compound; space group; functional; remark; result
Hf₂MoCN₂; Imm2; DFT-PBEsol; -; unit cell volume (12 atoms) 134.0 Å³
LiCu₃Cl₄; I4̄2m; PET-OMAD-S (machine-learned potential); -; unit cell volume (Z = 2) 301.2 Å³
HgMoIr2; P4/mmm; hybrid DFT (HSE06); -; unit cell volume (4 atoms) 62.81 Å³
MgGa2Te2Se2; C2; WC; -; unit cell volume (14 atoms) 400.7 Å³
molybdenum monosulfide; C2/m; r2SCAN+rVV10; -; "unit cell volume (152 atoms) 2596 Å³; volume per atom 17.08 Å³"
lead zirconate; I4/m; r2SCAN+rVV10; -; "unit cell volume (40 atoms) 672.7 Å³; volume per atom 16.82 Å³"
AuSn; P-6m2; LAK; -; "unit cell volume (2 atoms) 53.32 Å³; volume per atom 26.66 Å³"
TiNi2Si2; Fmmm; MACE-MPA-0 (machine-learned potential); -; "unit cell volume 262.5 Å³; number of formula units Z 4; volume per atom 13.13 Å³"
LaCu₂Sn₂; I4/mmm; DFT (r2SCAN); -; "unit cell volume 217.4 Å³; number of atoms in the cell 10; volume per atom 21.74 Å³"
cesium; Im3̄m; DFT-PBEsol; -; "unit cell volume 217.1 Å³; number of atoms in the cell 2"
Ge₄HfSnO₈; P2/m; MACE-MPA-0 (machine-learned potential); doubtful: it relaxed to a cell whose proportions differ from the given one's by over 8%; "unit cell volume 218.4 Å³; number of formula units Z 1"
CdHg₂Se₂Te; Cmc2₁; Stillinger-Weber (force field); -; "unit cell volume 716.4 Å³; number of formula units Z 4"
In₃AlN₂Sb₂; Pmm2; DFT-PBEsol; -; unit cell volume (8 atoms) 175.3 Å³
Hf3Mn5Zn2; Amm2; DFT-PBEsol; doubtful; unit cell volume (Z = 2) 281.1 Å³
La₅Rh₂Ga₅; C2/m; DFT (r2SCAN); -; unit cell volume (Z = 2) 595.4 Å³
CeMnI₆; P3̄1m; r2SCAN+U+rVV10; -; "unit cell volume 326.5 Å³; number of formula units Z 1; volume per atom 40.81 Å³"
Zr₂InAl; I4̄m2; rev-vdW-DF2; -; "unit cell volume (8 atoms) 169.9 Å³; volume per atom 21.23 Å³"
CsRbNa₂Zn₂S₄; C2; PET-OMAD-S (machine-learned potential); -; unit cell volume (20 atoms) 508.8 Å³
BaTiCuAs₂; I4̄m2; DFT (r2SCAN); -; "unit cell volume 225.8 Å³; number of atoms in the cell 10"
Ti₆TaCo₅; Immm; DFT (r2SCAN); -; unit cell volume (24 atoms) 334.6 Å³
AuInSn₂; P4mm; r2SCAN+D3(BJ)-ATM; -; unit cell volume (Z = 1) 93.88 Å³
TiSi₄C₅; Imm2; DFT (LDA); -; unit cell volume (20 atoms) 213.3 Å³
Mg₂ZrTiO₆; I4/m; DFT-PBEsol; -; "unit cell volume 225.6 Å³; number of formula units Z 2"
Sn4Si3Ge3; Cm; hybrid DFT (HSE06); -; "unit cell volume 525.6 Å³; number of atoms in the cell 20"